Formula; Symmetry; Method; Cell volume [Å³]; Number of atoms in the cell
Ti2WAl; Fm-3m; DFT-r2SCAN; 254.6; 16